Computed values

PtCu2Al (Pmm2, #25) by r2SCAN -> lattice parameter a 2.783 angstrom, b lattice parameter 3.501 angstrom, unit cell dimension c 5.357 angstrom, calculated density 11.11 g/cm^3, average nearest-neighbor distance 2.540 angstrom
Hf2Nb3Ge4 (Pnma) by r2SCAN -> density of states at the Fermi level with spin-orbit coupling 0.40 per eV per atom
Ca3Ag2Al7 (R-3m, #166), point defect Cd_{Ag}, sublattice concentration 1/8 by r2SCAN -> energy of substitution 0.39 eV
K2NiVSe4 (Fddd, #70) by r2SCAN+rVV10 -> principal EFG component V_zz at the Se site 9.18 ×10²¹ V/m², EFG asymmetry (Se) 0.52
NaTl2MnCl6 (I4/m, #87) by r2SCAN+U+rVV10 shifted to the HSE06 gap -> n_o(589 nm) 2.08, refractive index along the c axis at 589 nm 1.81
interface between ZrB2 and CdZnTe2(110) by r2SCAN -> specific interfacial energy 1.76 J/m²
BaAu2Al (Pnma, #62) by r2SCAN -> volume-specific absorption cross-section σ_abs/V of a small sphere in H₂O (400–700 nm) 27 μm²/μm³, volume-specific absorption cross-section σ_abs/V of a small sphere in H₂O (700–1350 nm) 5.6 μm²/μm³
CeNi2B2C (I4/mmm, #139) by r2SCAN -> log-log slope of magnetic moment versus volume 5.57, bulk modulus −V(∂P/∂V) 179 GPa
Ba2CaPd3O6 (Fmmm, #69) by r2SCAN -> average Bader volume per Ba atom 24.2 Å^3, average Bader volume per Ca atom 11.2 Å^3, average Bader volume per Pd atom 16.1 Å^3, average Bader volume per O atom 13.5 Å^3
MgGa2Te4 (R-3m), at 300 K by r2SCAN+rVV10 -> frequency below which phonons contribute 50% of κ_L in 100 nm grains 50 cm-1, frequency below which phonons contribute 90% of κ_L in 100 nm grains 81 cm-1
La3Ag4Zn4 (Immm) by r2SCAN -> unscreened Drude plasma energy 3.96 eV, lowest principal unscreened plasma frequency 3.72 eV, ħω of the lowest plasmon 10.88 eV, quasi-static Q_LSPR (−ε_1/ε_2) at 633 nm 0.84, solar absorptance of an opaque sample 30 %, VLT (10 nm film) 37 %
Fdd2 TiP2S6(100)/Fd-3m Si(100) interface by r2SCAN+rVV10 -> ideal work of separation 0.73 J/m², minimum atom–atom distance between film and substrate 2.17 angstrom, interface dipole 0.41 eV
FeSbS (Pmn2_1, #31) by HSE06 -> D(E) averaged from about 0.2 eV below to about 0.2 eV above E_F 0.199 states/eV per atom, spin polarisation in the vicinity of the Fermi level 47.19 %, maximum atom-resolved spin moment 1.536 μ_B
Al2VO4(OH)3 (C2/m, #12) by r2SCAN -> average Bader volume per Al atom 3.3 Å^3, average Bader volume per V atom 7.7 Å^3, average Bader volume per O atom 16.7 Å^3, average Bader volume per H atom 2.0 Å^3
Zr5C4N (10-11) (R-3m, #166), terminated by Zr over C, Zr, C, Zr, C, Zr and C by r2SCAN -> E_vac − E_F 3.39 eV
CoRhIr4 (Pmmn) by r2SCAN -> elastic tensor component C11 513 GPa, elastic tensor component C12 220 GPa, elastic tensor component C13 228 GPa, elastic tensor component C22 616 GPa, elastic tensor component C23 140 GPa, elastic tensor component C33 616 GPa